Computed values

monoclinic Fe6MnBa7F34 (C2/m) | r2SCAN+U | mean Bader basin volume (Ba): 23.6 Å³ | mean Bader basin volume (Mn): 10.4 Å³ | mean Bader basin volume (Fe): 7.2 Å³ | mean Bader basin volume (F): 14.8 Å³
rhombohedral Ga4HgAs4Se (R3m) | r2SCAN+rVV10 shifted to the HSE06 gap | refractive index at long wavelengths: 3.28 | electronic permittivity: 10.7 | refractive index at 589 nm: 3.76 | birefringence at long wavelengths: 0.078 | birefringence at 589 nm: 0.151 | onset of direct absorption at 1 per μm: 1.10 eV
hexagonal Ti5Si3B (P63/mcm) | r2SCAN | interband ε2 (3 eV): 12 | interband ε2 (5 eV): 11
hexagonal ZnNiLa (P-62m), (10-10) slab, top layer Ni, then La and, on the other side, top layer Zn, then ZnNiLa | r2SCAN | mean surface energy: 1.09 J/m² | mean tensile surface stress averaged over directions: 0.4 N/m
ZrVSi2O7 (C2), at 600 K | r2SCAN+U | median free path (heat carriers): 18 nm | median speed (heat carriers): 3.7 km/s | median lifetime (heat carriers): 4.4 ps
amorphous Bi65Ta22W13 oxide | r2SCAN+rVV10 (remark: a learned potential made the glass) | electronic dielectric constant: 4.85 | static dielectric constant: 31.1
triclinic MoAg2TlCl8 (P-1) | HSE06 | theoretical least direct gap: 1.81 eV
monoclinic Ni3Tl2F8 (C2/m) | r2SCAN+U | energy above hull: 33 meV/atom | density: 5.89 g/cm³ | formation energy with spin-orbit coupling: -2.144 eV/atom